DFT results

Crystal, Symmetry, Case, Theory, Electronic heat capacity coefficient γ [mJ/(mol K²)]
PdSe2F, C222_1, uniaxial strain ε = +1% along [100], PBEsol+DMFT, 4.772
NiCu2Al3, P-3m1, -, PBEsol+DMFT, 2.700